Computed values

Fe5Si in #164 by GGA-PBEsol => volume of the unit cell 64.20 Å³, number of atoms in the cell 6
CaMg2 in P63/mmc by HSEsol => volume of the unit cell (Z = 4) 336.6 Å³, volume per atom 28.05 Å³
Cu2ZnSiS2Te2 in #42 by GGA-PBEsol => volume of the unit cell (32 atoms) 690.5 Å³, volume per atom 21.58 Å³
D022 NbNi3 by MS0 => volume of the unit cell (8 atoms) 95.12 Å³
Mg4Ag4Bi3Sb in #107 by PET-OMAD-S (machine-learned potential) => volume of the unit cell (24 atoms) 543.4 Å³
LiFePO4 in Pnma by vdW-DF2 => volume of the unit cell (Z = 4) 308.0 Å³, volume per atom 11.00 Å³
CeRh3 in #221 by MACE-MPA-0 (a learned potential that was trained on PBE), at its own relaxed structure and not DFT's => volume of the unit cell (Z = 1) 67.64 Å³, volume per atom 16.91 Å³
YInOSe in #25 by MACE-MPA-0 (machine-learned potential) => volume of the unit cell (4 atoms) 117.0 Å³
Ni2CuAl in #10 by OFR2 => volume of the unit cell 45.22 Å³, number of formula units Z 1
LiCuF3 in #9 by r2SCAN+U => volume of the unit cell (Z = 4) 206.6 Å³
CrSb2 in #58 by LDA => volume of the unit cell 127.0 Å³, number of formula units Z 2, volume per atom 21.17 Å³
Hf2N2S in #194 by r²SCAN => volume of the unit cell (Z = 2) 142.1 Å³
α-TeO2 by HSE06 => volume of the unit cell (Z = 4) 184.3 Å³, volume per atom 15.36 Å³
Cd4SSe2Te in #8 by Stillinger-Weber (force field) => volume of the unit cell (16 atoms) 454.2 Å³
MgHg2ZnTe2S2 in #42 by GGA-PBEsol => volume of the unit cell (32 atoms) 876.0 Å³
Ta2CoP in #11 by r²SCAN => volume of the unit cell 113.8 Å³, number of formula units Z 2, volume per atom 14.23 Å³